crystal; space group; method; extinction coefficient k of the film at 193 nm; film n at 193 nm
Ba3MnSb2O9; C2/c; r²SCAN+U with the gap of HSE06, with independent particles; 0.34; 2.30
CoRuP2; Pmn21; r²SCAN, with independent particles; 2.70; 2.32
CdZn2TeBr4; I-4m2; r²SCAN with the gap of HSE06, with independent particles; 1.10; 2.23